| compound | space group | theory | remark | result |
|---|---|---|---|---|
| Ba₃Ni₁₇Ga₁₀ | P3̄m1, no. 164 | DFT (r2SCAN) | - | cell volume (Z = 1) 455.7 Å³ |
| Y₂SiWO₈ | I4̄, no. 82 | PET-OMat-S (machine-learned potential) | - | conventional cell volume 285.8 Å³; number of formula units Z 2 |
| WRu2Zn | Fm-3m | DFT (r2SCAN) | - | cell volume (16 atoms) 224.5 Å³ |
| BiSbSSe₂ | P3m1, no. 156 | PET-OMAD-S+D3(BJ) (machine-learned potential) | - | volume of the unit cell 126.1 Å³; number of formula units Z 1; volume per atom 25.22 Å³ |
| CsBrClF | P6₃mc, no. 186 | hybrid DFT (HSE06) | - | cell volume V (Z = 2) 316.7 Å³; volume per atom 39.59 Å³ |
| BaLa₅ZnS₅ | P4/nmm, no. 129 | DFT (r2SCAN) | - | unit-cell volume 657.4 Å³; number of atoms in the cell 24; volume per atom 27.39 Å³ |
| Bi₄Sb₃Te | Pm, no. 6 | r2SCAN+rVV10 | - | unit-cell volume 260.4 Å³; number of atoms in the cell 8 |
| Hf₃TaS₂Te₆ | P2/m, no. 10 | HSE06+D3(BJ) | - | cell volume (12 atoms) 305.6 Å³ |
| RuCoCu2 | Fm-3m | SevenNet-l3i5 (machine-learned potential) | - | unit cell volume (Z = 4) 200.9 Å³ |
| RuPd₂NiGe₂ | P4̄m2, no. 115 | DFT (PBEsol) | - | cell volume V 84.69 Å³; number of atoms in the cell 6 |
| Hg | C2/m, no. 12 | MACE-MPA-0 (machine-learned potential) | - | conventional cell volume 180.5 Å³; number of atoms in the cell 6 |
| rutile CrO₂ | P4₂/mnm, no. 136 | LAK | - | volume of the conventional unit cell 58.14 Å³; number of atoms in the cell 6 |
| Ca₃PBrCl₂ | P4/mmm, no. 123 | revTPSS | - | unit cell volume (Z = 1) 191.1 Å³ |
| ZnInBiTe | R3m | DFT (r2SCAN) | - | unit cell volume (hexagonal axes, 12 atoms) 404.6 Å³; volume per atom 33.71 Å³ |
| LuNi₄P₂ | P4₂/mnm, no. 136 | SevenNet-l3i5 (machine-learned potential) | - | unit cell volume 177.1 Å³; number of atoms in the cell 14 |
| IrGaAl₂ | Cmcm, no. 63 | DFT (PBEsol) | - | unit-cell volume 242.5 Å³; number of formula units Z 4 |
| MgZn3S2Se2 | P3m1 | DFT (r2SCAN) | - | unit cell volume 175.4 Å³; number of atoms in the cell 8; volume per atom 21.93 Å³ |
| NiCr2SnO6 | R3 | r2SCAN+rVV10 | - | volume of the unit cell (hexagonal axes, Z = 3) 307.7 Å³; volume per atom 10.26 Å³ |
| RuOF | P3m1, no. 156 | rVV10 | - | unit cell volume (Z = 1) 36.80 Å³ |
| Li₄MoO₅ | C2/c, no. 15 | r2SCAN+U | - | conventional cell volume 404.4 Å³; number of atoms in the cell 40 |
| CeOSe | F4̄3m, no. 216 | DFT (PBE) | - | cell volume V (Z = 4) 253.4 Å³; volume per atom 21.12 Å³ |
| CuGaTi₂O₆ | R3, no. 146 | DFT (PBEsol) | - | cell volume (hexagonal axes, Z = 3) 301.8 Å³; volume per atom 10.06 Å³ |
| Sr₂ScRuO₆ | Fm3̄m, no. 225 | HSEsol | not the ground state | unit cell volume 492.8 Å³; number of atoms in the cell 40 |
| CeMn₂Ni₃ | Cmmm, no. 65 | DFT (r2SCAN) | - | volume of the conventional unit cell (12 atoms) 182.0 Å³; volume per atom 15.17 Å³ |
| TaMoS4 | Cm | r2SCAN+rVV10 | - | conventional cell volume 224.6 Å³; number of formula units Z 2 |
| Y₄CdS₂ | Cmcm, no. 63 | DFT (PBEsol) | - | volume of the conventional unit cell 674.5 Å³; number of formula units Z 4 |
| Na₅PbO₅ | C2/m, no. 12 | DFT (r2SCAN) | - | volume of the conventional unit cell 305.6 Å³; number of formula units Z 2 |
| HfTiN | P4/nmm, no. 129 | DFT (LDA) | - | cell volume 78.41 Å³; number of atoms in the cell 6 |
| NaVWO₆ | P1̄, no. 2 | DFT (r2SCAN) | - | volume of the unit cell 232.0 Å³; number of atoms in the cell 18 |
| AgCd2InS4 | Cm | r2SCAN+rVV10 | - | cell volume V (16 atoms) 394.4 Å³ |
| PbMgSSe | R3̄m, no. 166 | DFT (PBEsol) | - | volume of the unit cell (hexagonal axes) 548.5 Å³; number of atoms in the cell 24; volume per atom 22.85 Å³ |
| Mg₃B₅C | Amm2, no. 38 | DFT (PBE) | - | volume of the unit cell 165.8 Å³; number of formula units Z 2 |